First-principles data

According to r²SCAN, interstitial Cu in ZrTiN2 in R-3m has a binding energy of a single interstitial Cu atom of -5.99 eV, an effective volume of one added copper atom of 17.2 Å^3 and a Δμ_tot of the cell upon incorporation of a single Cu atom of 0.00 μB.